crystal; symmetry; system; theory; remark; result
RhAg3Zn4; P4/mmm; -; DFT-r2SCAN; -; formation energy per atom -0.16 eV/atom
RaCeBr4; C2/c; -; r2SCAN+U; -; "per-atom electron population of the occupied Ce(5d) states 1.6; centre of gravity of the occupied Ce 5d states with respect to the top of the valence band -3.86 eV; per-atom electron population of the occupied Ce(4f) states 1.4; centre of gravity of the occupied Ce 4f states with respect to the top of the valence band -0.98 eV; per-atom electron population of the occupied Br(4p) states 5.6; centre of gravity of the occupied Br 4p states with respect to the top of the valence band -5.39 eV"
Fe3CoB4; Pm; -; DFT-r2SCAN; -; "nearest-neighbour spacing d(B–B) 1.78 Å; shortest Co–B bond length 2.09 Å; shortest Fe–B bond length 2.12 Å"
SbSe; Imm2; CB electrons; r2SCAN+SOC; The undoped crystal's own electrons and holes change the coefficient by 10 μV/K or more up to 10¹⁹ per cm³ at 300 K, up to 10²⁰ at 600 K and up to 10²⁰ at 900 K, and the second set's often at heavier doping and lower temperature too. Those values, of which some even have their sign reversed, hang on the overlap, and on giving electrons and holes the same relaxation time. r2SCAN can close a real gap. HSE06 gives these bands a gap of 0.02 eV; "thermopower at 900 K for a doping level of 1e+18 cm⁻³ -20 μV/K; thermopower at 900 K for a doping level of 1e+19 cm⁻³ -29 μV/K; thermopower at 900 K for a doping level of 1e+20 cm⁻³ -105 μV/K; thermopower at 900 K for a doping level of 1e+21 cm⁻³ -88 μV/K"
La2RhIr3Ga4; P-4m2; -; DFT-r2SCAN; -; "lanthanum electric field gradient (Vzz) -1.64 ×10²¹ V/m²; La quadrupolar coupling constant CQ (absolute value) 8.19 MHz; La NQR frequency ν_NQR (highest line) 1.75 MHz; rhodium electric field gradient (Vzz) 11.4 ×10²¹ V/m²; Rh-site field-gradient asymmetry parameter 0.00"
Cu2CdSiSe2S2; C2; -; DFT-r2SCAN; -; formation energy per atom -0.55 eV/atom
2H-CuAlO2; P6_3/mmc; -; PBEsol+DMFT; -; "maximum long-time d-shell magnetic moment in the paramagnetic phase 0.006 Bohr magnetons; maximum short-time (τ = 0) d-shell moment 0.364 Bohr magnetons"
KTl2SnBr6; P2_1/c; -; r2SCAN+rVV10; -; "centre of gravity of the occupied Sn 5s states with respect to the top of the valence band -6.20 eV; per-atom electron population of the occupied Sn(5p) states 1.7; per-atom electron population of the occupied Br(4p) states 5.4; centre of gravity of the occupied Br 4p states with respect to the top of the valence band -2.59 eV"